Simulation summary

Be2Na2O3 (C2/m) | r2SCAN meta-GGA | calculated minimum vertical gap between the valence and conduction bands: 4.01 eV
WTiBaN4 (I-4) | HSE06 hybrid DFT | calculated minimum vertical gap between the valence and conduction bands: 3.14 eV | density: 5.21 g/cm3 | energy above the lowest-energy combination of other phases: 22 meV atom⁻¹
Na2LiScO2(N3)2 (Cm) | r2SCANh | calculated minimum vertical gap between the valence and conduction bands: 5.10 eV | density: 2.59 g/cm3 | energy above the lowest-energy combination of other phases: 73 meV atom⁻¹
Be5Li2H12 (P-4) | r2SCAN meta-GGA | calculated minimum vertical gap between the valence and conduction bands: 5.18 eV
Cu2O3 (Fdd2) | r2SCAN+rVV10 | calculated minimum vertical gap between the valence and conduction bands: 0.39 eV
Li4FeCr3O8 (P-4m2) | PBE+U | calculated minimum vertical gap between the valence and conduction bands: 2.09 eV
SrAg2SnSe4 (I222) | HSEsol | calculated minimum vertical gap between the valence and conduction bands: 1.02 eV | calculated band gap with SOC: 0.56 eV | density: 5.83 g/cm3 | energy above the lowest-energy combination of other phases: 4 meV atom⁻¹
WUO6 (R-3) | HSE06+D3 | calculated minimum vertical gap between the valence and conduction bands: 3.41 eV | density: 7.58 g/cm3 | energy above the lowest-energy combination of other phases: 95 meV atom⁻¹
(NO)(ClF2) (P21/m) | HSE06+D3 | calculated minimum vertical gap between the valence and conduction bands: 3.22 eV | density: 2.11 g/cm3 | energy above the lowest-energy combination of other phases: 42 meV atom⁻¹
Ga2Si3O7 (Cmc21) | HSE06 hybrid DFT | calculated minimum vertical gap between the valence and conduction bands: 1.47 eV
ReZrBa2O6 (Fm-3m) | PBE0 | calculated minimum vertical gap between the valence and conduction bands: 2.67 eV | density: 7.73 g/cm3
MoK2Br4 (P4/mmm) | r2SCAN+U | calculated minimum vertical gap between the valence and conduction bands: 3.76 eV
LiSO3F (C2/m) | HSE06 hybrid DFT | calculated minimum vertical gap between the valence and conduction bands: 8.18 eV
SnPbI4 (Pmc2_1) | HSE06 hybrid DFT | calculated minimum vertical gap between the valence and conduction bands: 2.57 eV | calculated band gap with SOC: 1.99 eV
CsCl·3H2O (P-6) | HSE06 hybrid DFT | calculated minimum vertical gap between the valence and conduction bands: 6.75 eV
TlCs5Te2S (Pm) | optB86b-vdW | calculated minimum vertical gap between the valence and conduction bands: 1.61 eV